crystal & symmetry & functional & result \\
\hline
1T-TiSe2 & P-3m1 & r²SCAN+rVV10 & volume of the conventional unit cell (3 atoms) 66.36 Å³ \\
Co3NiCu2 & P-6m2 & GGA-PBEsol & unit cell volume 63.98 Å³; number of formula units Z 1 \\
Zr5Sn3H & P6_3/mcm & r²SCAN & unit-cell volume (18 atoms) 362.0 Å³ \\
KBiSn2O6 & Amm2 & SevenNet-l3i5 (machine-learned potential) & unit cell volume 282.8 Å³; number of atoms in the cell 20 \\
CrMnSi4 & C222 & r²SCAN & unit cell volume (36 atoms) 416.2 Å³ \\
TlAlPAs & P3m1 & MACE-MPA-0 (machine-learned potential) & cell volume V (Z = 2) 203.7 Å³ \\
CuRh2Pt & I4/mmm & GGA-PBEsol & unit-cell volume (8 atoms) 107.2 Å³ \\
Cu3VSe2Te2 & R3m & GGA-PBEsol & volume of the unit cell (hexagonal axes, 48 atoms) 1091 Å³ \\
PtSeTe & P3m1 & rev-vdW-DF2 & unit cell volume (3 atoms) 67.84 Å³; volume per atom 22.61 Å³ \\
BiSb5Se9 & Cm & rev-vdW-DF2 & volume of the conventional unit cell (30 atoms) 824.0 Å³ \\
Pd & Fm-3m & LAK & unit cell volume 65.39 Å³; number of atoms in the cell 4 \\
Rb2Sn4TeCl8 & I4/m & HSEsol & unit cell volume (Z = 2) 1023 Å³; volume per atom 34.11 Å³ \\
ErIr3B2 & P6/mmm & GGA-PBE & volume of the conventional unit cell (6 atoms) 80.76 Å³; volume per atom 13.46 Å³ \\
ordered Ta0.25Nb0.75P & Pmmm & GGA-PBE & unit-cell volume 130.4 Å³; number of atoms in the cell 8; volume per atom 16.30 Å³ \\
AlInO3 & R3c & GGA-PBE & cell volume V (hexagonal axes, 30 atoms) 316.4 Å³ \\
Bi7CuIn4Ta3ReO28 & P1 & HSE & unit cell volume (44 atoms) 629.2 Å³ \\
Cu3MgSi4O12 & P2/m & r²SCAN+U & unit cell volume (20 atoms) 232.4 Å³ \\
Ag7Ga2 & P-3m1 & r²SCAN & volume of the conventional unit cell 153.6 Å³; number of formula units Z 1 \\
bismuth chromite (BiCrO3) & Pna2_1 & r²SCAN+U & unit cell volume (20 atoms) 236.0 Å³ \\
CsCaBr2Cl & Cmmm & r²SCAN & unit cell volume (Z = 4) 703.2 Å³; volume per atom 35.16 Å³ \\
Ho2IrGa3 & Cm & r²SCAN & conventional cell volume (Z = 2) 231.8 Å³; volume per atom 19.32 Å³ \\
Ba4Pt3Ga & Pmm2 & r²SCAN & cell volume (8 atoms) 250.7 Å³ \\
W2MoCrC4 & Cm & PET-OMat-S (machine-learned potential) & unit cell volume 320.5 Å³; number of formula units Z 4 \\
ZrMoN2 & Amm2 & r²SCAN & cell volume V 178.2 Å³; number of atoms in the cell 16 \\
titanium disulfide (TiS2) & I4_1/amd & r²SCAN & cell volume (12 atoms) 240.8 Å³; volume per atom 20.07 Å³ \\
Na2Ce(CO3)(PO4) & P2_1/m & r²SCAN+U & volume of the unit cell 344.6 Å³; number of atoms in the cell 24 \\
Ba7Sr16Fe16SnN32 & P1 & r²SCAN & unit cell volume 1343 Å³; number of formula units Z 1 \\
Dy2CF2 & P-3m1 & r²SCAN+rVV10 & cell volume 72.50 Å³; number of atoms in the cell 5; volume per atom 14.50 Å³ \\
CoAl2 & Cmcm & BEEF-vdW & conventional cell volume 156.1 Å³; number of formula units Z 4 \\
YAu & P2_1/m & LDA & unit cell volume 88.78 Å³; number of atoms in the cell 4 \\
Tl5HF4 & C2/m & r²SCAN & volume of the conventional unit cell (Z = 2) 421.6 Å³ \\
BeCdSeTe & I2_12_12_1 & PET-OMAD-S (machine-learned potential) & unit-cell volume (16 atoms) 391.8 Å³ \\